Calculations on tungsten (W) in Im-3m with r²SCAN yield a cell volume V (2 atoms) of 31.81 Å³ and a volume per atom of 15.90 Å³. With PET-OMat-S (machine-learned potential), we obtain for Nb4Fe4Ru4Al3Ga in P-43m a volume of the conventional unit cell of 224.3 Å³, a number of formula units Z of 1 and a volume per atom of 14.02 Å³. Calculations on mercuric sulfide (HgS) in P63/mmc with HSE06+D3(BJ) yield a unit-cell volume (4 atoms) of 82.35 Å³. Calculations on intermetallic SrPd2In in R-3m with GGA-PBEsol yield a cell volume (hexagonal axes, 12 atoms) of 279.5 Å³. With r²SCAN, we obtain for SrHf2CoP4 in P21/m a cell volume (16 atoms) of 316.2 Å³. Calculations on lutetium iron carbide (Lu2FeC4) in Ibam with r2SCAN+rVV10 yield a unit cell volume of 333.5 Å³, a number of atoms in the cell of 28 and a volume per atom of 11.91 Å³. Calculations on strontium zirconium nitride (SrZrN2) in Imma with HSE yield a cell volume (32 atoms) of 462.1 Å³. With HSE, we obtain for NaP2N3F2 in Cm a unit-cell volume (16 atoms) of 230.4 Å³ and a volume per atom of 14.40 Å³. With PET-OMat-S (machine-learned potential), we obtain for yttrium cadmium silicide (YCd2Si2) in P-3m1 a conventional cell volume (Z = 1) of 112.5 Å³. Calculations on NaCuZnSnSe4 in I-4 with HISS yield a volume of the conventional unit cell of 410.5 Å³ and a number of atoms in the cell of 16. Calculations on HgCdSeTe in Amm2 with PET-OMat-S (machine-learned potential) yield a unit cell volume of 231.4 Å³, a number of atoms in the cell of 8 and a volume per atom of 28.92 Å³. With GGA-PBEsol, we obtain for intermetallic Pt3Cu in P-6m2 a unit cell volume (Z = 1) of 57.18 Å³.